Computed values

[PBEsol+DMFT] Ir5Co4 (I4/mmm) (remark: not the ground state): electronic heat capacity coefficient γ = 49.383 mJ/(mol K²)
[PBEsol+DMFT] ZrTiAu (Imma): electronic heat capacity coefficient γ = 11.355 mJ/(mol K²)
[PBEsol+DMFT] Ti3In2, (10-11) thin film, approximately 8 Å thick, {411} in cubic notation, with thallium replacing the outermost indium: electronic heat capacity coefficient γ = 22.230 mJ/(mol K²)
[PBEsol+DMFT] MgCu2-type HfMo2: electronic heat capacity coefficient γ = 3.759 mJ/(mol K²)
[PBEsol+DMFT] SrMn2N3 (Cmcm), -0.75% biaxial strain in the (010) plane: electronic heat capacity coefficient γ = 17.814 mJ/(mol K²)
[PBEsol+DMFT] Y4PdPtAl2 (Pmm2), 1/1 superlattice: electronic heat capacity coefficient γ = 19.848 mJ/(mol K²)
[PBEsol+DMFT] W5Co2Ni5 (C2/m): electronic heat capacity coefficient γ = 32.72 mJ/(mol K²)
[PBEsol+DMFT] Fe5SbAs3 (Imm2), +4.5% [001]/[100] shear strain: electronic heat capacity coefficient γ = 93.06 mJ/(mol K²)
[PBEsol+DMFT] NiCu3In2 (P-3m1): electronic heat capacity coefficient γ = 4.956 mJ/(mol K²)
[PBEsol+DMFT] Nb2CSe2 (P-3m1), two-dimensional crystal, 1-layer: electronic heat capacity coefficient γ = 2.430 mJ/(mol K²)
[PBEsol+DMFT] MgTi2Ir3 (P4/mmm): electronic heat capacity coefficient γ = 8.340 mJ/(mol K²)
[PBEsol+DMFT] TaVTi4Ga2 (I4/mmm): electronic heat capacity coefficient γ = 57.088 mJ/(mol K²)
[PBEsol+DMFT] D022 VPt3, (100) plane strained biaxially by +3%: electronic heat capacity coefficient γ = 16.684 mJ/(mol K²)
[PBEsol+DMFT] Ti6RuCu (I4/mmm): electronic heat capacity coefficient γ = 20.424 mJ/(mol K²)
[PBEsol+DMFT] (110) WIrCo2 surface (Cmcm), 9.1 Å thick film: electronic heat capacity coefficient γ = 25.776 mJ/(mol K²)
[PBEsol+DMFT] Pb4Hf3RuO12 (P4/mmm): electronic heat capacity coefficient γ = 31.76 mJ/(mol K²)
[PBEsol+DMFT] CrCo8 (I4/mmm): electronic heat capacity coefficient γ = 83.502 mJ/(mol K²)
[PBEsol+DMFT] DyNi2O6 (P-31m): electronic heat capacity coefficient γ = 29.844 mJ/(mol K²)
[PBEsol+DMFT] ZrVTe4 (P2/m), two-dimensional crystal, 2 monolayers: electronic heat capacity coefficient γ = 38.322 mJ/(mol K²)
[PBEsol+DMFT] Sc3MnAl3Si2 (P-62m) (remark: not the ground state): electronic heat capacity coefficient γ = 38.709 mJ/(mol K²)
[PBEsol+DMFT] (100) DyNi2P2 surface (I4/mmm), 3.8 Å thick film: electronic heat capacity coefficient γ = 5.910 mJ/(mol K²)
[PBEsol+DMFT] Sc6Ru3Ir2 (Immm): electronic heat capacity coefficient γ = 15.06 mJ/(mol K²)
[PBEsol+DMFT] LaRh2Si2N (I4/mmm): electronic heat capacity coefficient γ = 4.962 mJ/(mol K²)
[PBEsol+DMFT] (100) Ti4Ta4W3 surface (C2/m), 14.4 Å thick film: electronic heat capacity coefficient γ = 37.49 mJ/(mol K²)